Simulation summary

Task: estimate the r2SCAN+rVV10 result for amorphous Ti82Al18 oxide (remark: a learned potential made the glass).
Answer: density ρ 3.815 g/cc, Young's modulus 131.914 GPa, cation coordination number (mean) 5.456, bond length averaged over all bonds 1.919 angstrom and ΔE_form -3.277 eV/atom

Task: estimate the r2SCAN+rVV10 result for amorphous Ge20Si12As5Se63 (remark: a learned potential made the glass).
Answer: density ρ 3.938 g/cc, Young's modulus 16.289 GPa, average CN 2.667, bond length averaged over all bonds 2.359 angstrom and ΔE_form -0.257 eV/atom

Q: What does DFT-r2SCAN give for Si2P3H in Cmc21?
A: The density ρ is 2.30 g/cc and the atomization energy per atom is 3.75 eV/atom.

Task: estimate the r2SCAN+rVV10 result for Sc3AlO6 in R-3.
Answer: density ρ 3.92 g/cc, ΔE vs. competing phases -1 meV/atom and atomization energy per atom 7.13 eV/atom

Task: estimate the r2SCAN+rVV10 result for Ra₂PrInTe₅ in Cmc2₁.
Answer: density ρ 6.39 g/cc and ΔE vs. competing phases -18 meV/atom

Q: What does r2SCAN+rVV10 give for AgAuO·H₂O in P1?
A: The density ρ is 8.78 g/cc, the ΔE vs. competing phases is 40 meV/atom and the N(EF) is 0.07 per eV per atom.

Q: What does DFT-r2SCAN give for Cu–Y–Al–Si glass (56 at.% Cu, 21 at.% Y, 8 at.% Al and 15 at.% Si) (remark: a learned potential made the glass)?
A: The density ρ is 6.229 g/cc and the ΔE_form is -0.294 eV/atom.

Q: What does DFT-r2SCAN give for In4Al2NSb5 in Pm?
A: The density ρ is 5.366 g/cc, the average nearest-neighbour interatomic distance is 2.539 angstrom, the unit cell dimension a is 7.565 angstrom, the b lattice parameter is 4.352 angstrom, the cell length c is 10.68 angstrom and the ∠(a, c) of the conventional cell is 90.33 degrees.

Task: estimate the r2SCAN+rVV10 result for Ta₂₈HgTe₄Se₄ in P4mm.
Answer: density ρ 13.15 g/cc, ΔE vs. competing phases 33 meV/atom, atomization energy per atom 7.12 eV/atom and N(EF) 0.63 per eV per atom

Task: estimate the r2SCAN+rVV10 result for amorphous Hf32Te68 oxide (remark: a learned potential made the glass).
Answer: density ρ 6.28 g/cc

Q: What does DFT-r2SCAN give for BaFeN₂ in Cmce?
A: The density ρ is 5.81 g/cc, the ΔE vs. competing phases is -18 meV/atom and the atomization energy per atom is 4.65 eV/atom.

Task: estimate the DFT-r2SCAN result for rocksalt BaO in Fm3̄m (spin polarisation off).
Answer: density ρ 5.98 g/cc and atomization energy per atom 5.20 eV/atom
Experiment gives BaO (Fm-3m) a density of 5.992 g/cm³ and a cohesive energy of 5.15 eV per atom (from formation heats).

Q: What does DFT-r2SCAN give for KBa5Hf4OsTcO18 in P2/m?
A: The density ρ is 8.01 g/cc.

Task: estimate the DFT-r2SCAN result for Zr₂V₂C₃N in R3̄m.
Answer: density ρ 6.386 g/cc, average nearest-neighbour interatomic distance 2.195 angstrom, unit cell dimension a 3.148 angstrom, cell length c 30.40 angstrom and average of the 6 shortest interatomic distances from the V site 2.139 angstrom

Q: What does r2SCAN+rVV10 give for amorphous Ge49Sb12Se39 (remark: a learned potential made the glass)?
A: The density ρ is 5.053 g/cc, the Young's modulus is 36.426 GPa, the average CN is 3.130, the bond length averaged over all bonds is 2.524 angstrom and the ΔE_form is -0.048 eV/atom.

Q: What does r2SCAN+rVV10 give for Ge–Te–Se glass (9 at.% Ge, 37 at.% Te and 54 at.% Se) (remark: a learned potential made the glass)?
A: The density ρ is 4.889 g/cc, the Young's modulus is 15.363 GPa, the average CN is 2.303, the bond length averaged over all bonds is 2.541 angstrom and the ΔE_form is 0.021 eV/atom.